DFT results

[r2SCAN] Ca2Ni2Al (Immm): unit cell volume = 196.5 Å³, number of atoms in the cell = 10, volume per atom = 19.65 Å³
[PBE+D3(BJ)] Cd2AsI (R3m, #160): volume of the conventional unit cell (hexagonal axes, 12 atoms) = 395.7 Å³, volume per atom = 32.98 Å³